Calculated properties

- InHf3N5 [P6_3/mmc]: r²SCAN cell volume (Z = 2) 252.0 Å³
- Au4Zn4Ge [I4/mmm]: r²SCAN+SOC cell volume (Z = 2) 288.5 Å³